{"formula": "monoclinic RbUO3F", "sg": "P2_1/m, #11", "xc": "r2SCAN meta-GGA", "average Rb Bader charge [e]": 0.89, "average U Bader charge [e]": 3.08, "average O Bader charge [e]": -1.07, "average F Bader charge [e]": -0.77}
{"formula": "trigonal Li2H6PtO6", "sg": "P-3, #147", "case": "ε_biax = -2.25% in the (0001) plane, all other strains zero", "xc": "GLLB-SC", "computed min. direct gap [eV]": 4.417}
{"formula": "rhombohedral TcCuF6", "sg": "R-3, #148", "xc": "PET-MAD-S 1.6 (machine-learned potential)", "remark": "without LO-TO splitting", "highest phonon wavenumber at q = 0 (without LO–TO splitting) [cm^-1]": 545}
{"formula": "orthorhombic Ti2NbVSi4", "sg": "Pmmm, #47", "xc": "TPSS", "near-Fermi-level density of states (DOS, window half-width ≈ 0.2 eV) [states/eV per atom]": 0.554}
{"formula": "monoclinic Na2ZnS2", "sg": "P2_1/c, #14", "xc": "r2SCAN meta-GGA", "distance to the convex hull [meV/atom]": 5, "cohesive energy [eV atom⁻¹]": 3.09, "mass density [g/cm3]": 2.76}
{"formula": "InAl3N3P", "sg": "Pm", "case": "-2.25% biaxial strain in the (001) plane, other dimensions held", "xc": "HSE06 hybrid DFT", "computed min. direct gap [eV]": 0.774}
{"formula": "triclinic Sr4Hf3SnO12", "sg": "P-1, #2", "case": "Pm-on-Sr substitution (PmSr), Wyckoff 2i, x = 0.01, y = 0.52, z = 0.25, growth conditions giving the defect its lowest formation energy", "xc": "r2SCAN with HSE06 band edges", "defect formation enthalpy with the Fermi energy at midgap [eV]": 0.04}
{"formula": "LiAgBeSiS4", "sg": "I-4", "case": "(301) surface", "xc": "r2SCAN meta-GGA", "surface energy γ [J/m^2]": 0.57}
{"formula": "monoclinic Tl3LaPu2Se6", "sg": "C2/m, #12", "xc": "HSE06 hybrid DFT", "computed minimum direct energy gap [eV]": 2.10}
{"formula": "monoclinic RbRaNbS4", "sg": "P2_1/m, #11", "xc": "r2SCAN+rVV10 shifted to the HSE06 gap", "long-wavelength refractive index": 2.17, "ε_∞": 4.73, "n at 589 nm": 2.30, "Δn(λ → ∞)": 0.077, "refractive-index anisotropy at 589 nm": 0.095, "reciprocal dispersive power": 12}
{"formula": "rhombohedral Ba3Cu3Si2", "sg": "R-3m, #166", "xc": "r2SCAN meta-GGA", "volume per atom [Å³ per atom]": 24.8}
{"formula": "Rh3IrAl4", "sg": "P4/mmm", "xc": "PBEsol+DMFT", "maximum dynamically screened moment of a d shell in the paramagnetic state [μ_B]": 0.066, "highest instantaneous on-site magnetic moment of the d electrons [μ_B]": 1.120, "quasiparticle mass enhancement": 1.063}
{"formula": "Cu(C4H4N2)(SCN)", "sg": "P21", "xc": "r2SCAN+rVV10", "area-normalized exfoliation energy [meV Å⁻²]": 29.1, "exfoliation energy [meV/atom]": 40, "ionisation energy I of the free-standing layer [eV]": 3.11, "1L electron affinity [eV]": 2.12}
{"formula": "PdGeTe3", "sg": "C2/m", "xc": "r2SCAN+rVV10", "volume per atom [Å³ per atom]": 30.2}
{"formula": "tetragonal Ti5Co4Zn", "sg": "P4/mmm, #123", "xc": "r2SCAN meta-GGA", "bulk modulus [GPa]": 151}
{"formula": "trigonal Rh2In2Sn", "sg": "P-3m1, #164", "case": "under biaxial strain of +3% in the (0001) plane", "xc": "HSE06 hybrid DFT", "wavenumber of the lowest-lying optical phonon at the Brillouin zone centre (negative if imaginary) [cm^-1]": 93.56}
{"formula": "monoclinic Ir2P3N", "sg": "P2_1, #4", "xc": "HSE06 hybrid DFT", "computed min. direct gap [eV]": 1.303}
{"formula": "zinc-blende AlAs", "case": "N_i diffusion, singly negative", "xc": "HSE06 hybrid DFT", "migration energy barrier for 3D percolation [eV]": 1.70}
{"formula": "oP10-CrB4 (100)/monoclinic Ni3Sn4 (001)", "xc": "r2SCAN+rVV10", "work of separation W_sep [J/m^2]": 3.54, "shortest interatomic distance across the interface [Å]": 2.52, "contact potential difference [eV]": -0.56}
{"formula": "monoclinic Y4N2Te2S", "sg": "C2/m, #12", "case": "conduction electrons", "xc": "r2SCAN+SOC", "remark": "The undoped crystal's own electrons and holes change the coefficient by 10 μV/K or more up to 10¹⁸ per cm³ at 900 K, and the second set's often at heavier doping and lower temperature too. Those values hang on the gap, and on giving electrons and holes the same relaxation time. r2SCAN usually makes a gap too narrow. HSE06 gives these bands a gap of 1.51 eV", "Seebeck coefficient at 900 K and a carrier concentration of 1e+18 cm⁻³ [μV/K]": -623, "Seebeck coefficient at 900 K and a carrier concentration of 1e+19 cm⁻³ [μV/K]": -474, "Seebeck coefficient at 900 K and a carrier concentration of 1e+20 cm⁻³ [μV/K]": -277, "Seebeck coefficient at 900 K and a carrier concentration of 1e+21 cm⁻³ [μV/K]": -84}
{"formula": "tetragonal HgCdTe2 (112) [zincblende (110)]/tetragonal InGaSb2 (112) [zincblende (110)], lattice match 4", "xc": "r2SCAN+rVV10", "ideal work of separation [J/m^2]": 0.91, "shortest interatomic distance across the interface [Å]": 2.68, "interface dipole [eV]": 0.14}
{"formula": "monoclinic RuAsTe (001)", "sg": "P2_1/c, #14", "case": "terminated by Te over As", "xc": "r2SCAN meta-GGA", "work function Φ [eV]": 4.66}
{"formula": "monoclinic AgAuI2Cl2", "sg": "C2/c, #15", "xc": "r2SCAN+rVV10", "computed minimum direct energy gap [eV]": 1.01, "computed band gap with SOC [eV]": 0.81}
{"formula": "triclinic Ba(PF6)F", "sg": "P-1, #2", "case": "K-on-Ba substitution (KBa)", "xc": "r2SCAN with HSE06 band edges", "remark": "further charges may be stable", "number of unpaired electrons in the 0 charge state": 1, "number of unpaired electrons in the -1 charge state": 0.00}